Formula, Space group, System, Method, Remark, Result
DyNiSn, P-62m, -, r2SCAN meta-GGA, -, L* value 75; CIELAB a* 7; CIELAB b* 4; C*ab 8
"tetragonal BaO2(110) with a cubic InP(110) overlayer, fit 2", -, -, r²SCAN+rVV10, -, work of separation W_sep 0.561 J/m^2; shortest interatomic distance across the interface 2.22 Å; dipole potential step across the interface 2.57 eV
NaGeCl3, R3c, -, r2SCAN meta-GGA, -, computed max. energy gap near EF 4.108 eV; computed energy separation between the highest filled and lowest empty states 4.108 eV
Nb2VRh, P4/mmm, +4.5% (001) biaxial strain, r2SCAN meta-GGA, -, lowest q = 0 optical phonon frequency ν_opt (minus sign if imaginary) 104.3 cm^-1
Y2Fe2RhIr2B4, Fmmm, -, r2SCAN meta-GGA, -, reflectance at a wavelength of 450 nm 44 %; reflectance at a wavelength of 550 nm 49 %; reflectance at a wavelength of 633 nm 51 %; reflectance at a wavelength of 650 nm 51 %
Mn2CoIn, Imm2, "(010) surface, ending in Mn2CoIn over Mn2CoIn", r2SCAN meta-GGA, -, half the trace of the surface stress tensor (tensile positive) 1.9 N/m
BaMn gate electrode on Al2O3, -, -, r²SCAN with HSE06 band edges, a learned potential made the glass; doubtful, hole Schottky barrier 5.06 eV
MnCoRuSb, F-43m, 99Ru Mössbauer spectrum, r2SCAN meta-GGA, -, "δIS (Ru, rel. to Ru metal) -0.50 mm/s; nuclear quadrupole coupling constant of ruthenium 0.00 mm/s"
Sc3Mo4, I4/mmm, -, r2SCAN meta-GGA, -, bulk resistivity times mean free path along the axis where the product is largest 37.8 ×10⁻¹⁶ Ω m²
SbSeI, Pnma, -, r²SCAN+SOC, "The undoped crystal's own electrons and holes change the coefficient by 10 μV/K or more up to 10¹⁸ per cm³ at 900 K, and the second set's often at heavier doping and lower temperature too. Those values hang on the gap, and on giving electrons and holes the same relaxation time. r2SCAN usually makes a gap too narrow. HSE06 gives these bands a gap of 1.81 eV", Seebeck coefficient at zero doping and T = 900 K -493 uV/K
Ca2PbNpO6, R3, -, r2SCAN meta-GGA, -, hull distance 64 meV/atom; cohesive energy 5.67 eV/atom; ρ 6.61 g cm⁻³; DFT+SOC formation energy -2.824 eV/atom
Ca3Zn3W2O12, Ia-3d, -, r2SCAN meta-GGA, -, computed energy gap 3.27 eV